{"formula": "GdSiO", "sg": "C2/m, No. 12", "case": "under uniaxial strain of +2% in the [11-20] direction", "xc": "SCAN+rVV10", "magnetic moment [μB/atom]": 0.0}
{"formula": "SrO2(001) [I4/mmm] on top of KYS2(0001) [R-3m]", "xc": "r2SCAN+rVV10", "interfacial work of separation [J m-2]": 0.216, "shortest distance across the interface [angstrom]": 2.61, "interfacial dipole shift [eV]": 0.175}